Calculations on CrF6Sc in Fm-3m with r2SCAN+U yield a max. atomic moment of 2.40 Bohr magnetons, a volume magnetization μ_0M of 0.00 T and an energy by which FM order is favored over the best competing order of -2 meV per magnetic atom.
With DFT-r2SCAN, we obtain for H3NiPd11Tl4 in P4/mmm a max. atomic moment of 0.71 Bohr magnetons, a volume magnetization μ_0M of 0.00 T, a modulus of the electron spin polarization P(E_F) of 0.00 % and an energy by which FM order is favored over the best competing order of -8 meV per magnetic atom.